DFT results

## perovskite KMgF3 (space group Pm-3m), biaxially strained by +1.6% in the (001) plane
HSE results
computed Eg^dir: 9.641 eV

## ScCoGeH (space group P4/nmm)
GGA-PBEsol results
room-temperature resistivity: 27.8 μΩ cm

## CuGaSi2P4 (space group I-42m)
HSE results
computed Eg^dir: 1.25 eV

## yttrium chloride (Y3Cl7) (space group P3m1)
r2SCAN+D4 results
computed monolayer Eg,dir − Eg: 0.00 eV
ionisation energy of a free-standing layer: 4.70 eV
vacuum-level shift from one side of a freestanding layer to the other: 0.18 eV
computed ΔEg (free-standing 1L − bulk): 0.20 eV
2D magnetization M2D of a freestanding layer: 0 μB per nm²

## Gd-Hg-In compound GdHg2In5 (space group I4/mmm)
r²SCAN results
density ρ: 9.35 g/cm^3
formation energy ΔEcp relative to the most competing phases: 67 meV per atom
atomisation energy per atom: 2.33 eV atom⁻¹
DOS at EF: 0.45 per eV per atom

## palmierite-type Ba3(PO4)2
r²SCAN results
density ρ: 5.22 g/cm^3
formation energy ΔEcp relative to the most competing phases: -144 meV per atom
atomisation energy per atom: 5.89 eV atom⁻¹
experimental value: density 5.25 g/cm³

## PbCdP2Se6 (space group P21)
r2SCANh results
computed Eg^dir: 2.43 eV
density ρ: 5.31 g/cm^3

## ordered ZnS0.875Se0.125 (space group P3m1), +1.5% (0001) biaxial strain, out-of-plane dimension fixed
Stillinger-Weber (force field) results
E_strained − E_unstrained: 4.775 meV per atom
average of the two in-plane principal stresses (tension taken as positive): 2.490 GPa